PBEsol with the coupling to phonons run on orthorhombic Sc2HfS4 (Cmmm) finished: electronic specific heat coefficient γ = 10.12 mJ/(mol K²)